DFT results

non-crystalline Se-As-Ge (27 at.% As and 18 at.% Ge, balance Se) | r²SCAN+rVV10 (remark: a learned potential made the glass; this method failed its lab check; its conductivities tend to be low) | Allen-Feldman thermal conductivity at 300 K: 0.145 W/(m K) | thermal diffusivity at 300 K: 0.109 mm²/s
non-crystalline aluminum silicon hafnium strontium oxide (Al₀.₆₅Si₀.₁₃Hf₀.₁₂Sr₀.₁O₁.₅₇₅) | r²SCAN+rVV10 (remark: a learned potential made the glass; this method failed its lab check; its conductivities tend to be low) | Allen-Feldman thermal conductivity at 300 K: 0.957 W/(m K) | thermal diffusivity at 300 K: 0.425 mm²/s
non-crystalline hafnium lanthanum titanium oxide (Hf₀.₇₃La₀.₂₁Ti₀.₀₆O₁.₈₉₅) | r²SCAN+rVV10 (remark: a learned potential made the glass; this method failed its lab check; its conductivities tend to be low) | Allen-Feldman thermal conductivity at 300 K: 0.787 W/(m K) | thermal diffusivity at 300 K: 0.325 mm²/s
non-crystalline tantalum zirconium silicon oxide (Ta₀.₆₅Zr₀.₂₇Si₀.₀₈O₂.₃₂₅) | r²SCAN+rVV10 (remark: a learned potential made the glass; this method failed its lab check; its conductivities tend to be low) | Allen-Feldman thermal conductivity at 300 K: 0.757 W/(m K) | thermal diffusivity at 300 K: 0.334 mm²/s